Calculated properties

r²SCAN run on Sc4SiN3 [P63/mmc] finished: magnetization M = 0.00 μB per atom
HSE06 run on BiTa3S6 [R-3c] finished: magnetization M = 0.00 μB per atom